tetragonal Ti₃TcRh₂ [P4/mmm] by r²SCAN -> bulk modulus B 210 GPa
rhombohedral ZnSe [R3m] by HSE06 -> calculated minimum direct band gap 2.44 eV, calculated E_gap with SO coupling 2.29 eV, calculated direct band gap with SOC 2.29 eV; vs experiment: ZnSe (cubic, F-43m): band gap = 2.67 eV (300 K); ZnSe (zincblende, F-43m): band gap = 2.67 eV
orthorhombic SrPt₂In₃ [Cmcm] by r²SCAN -> volume-normalized absorption cross section of a small nanosphere in water (400–700 nm) 17 μm²/μm³, volume-normalized absorption cross section of a small nanosphere in water (700–1350 nm) 5.7 μm²/μm³
amorphous Si73Al27 oxynitride with 20% N by r²SCAN+rVV10 (remark: a learned potential made the glass) -> harmonic cV at 100 K 0.231 J/(g K), harmonic cV at 150 K 0.388 J/(g K), harmonic cV at 200 K 0.524 J/(g K), harmonic cV at 250 K 0.640 J/(g K), harmonic cV at 300 K 0.736 J/(g K), harmonic cV at 400 K 0.881 J/(g K)